β-Cu<sub>2</sub>P<sub>2</sub>O<sub>7</sub> [No. 12] by r2SCAN shifted to the HSE06 gap -> real part of the refractive index at 589 nm with the electric field 27° off the a axis 1.65, RI at 589 nm (47° from the c axis) 1.83, n<sub>b</sub>(589 nm) 1.87
Na<sub>2</sub>CaP<sub>4</sub>O<sub>12</sub> [No. 125] by DFT (r2SCAN) -> formation enthalpy -2.57 eV per atom
SrCa<sub>2</sub>O<sub>3</sub> [No. 164], at 6 GPa by SOGGA11 -> theoretical energy gap 3.54 eV
TlNiInBr<sub>6</sub> [No. 149] by hybrid DFT (HSE06) -> largest unsigned sphere-projected magnetic moment among nickel sites 1.65 μ_B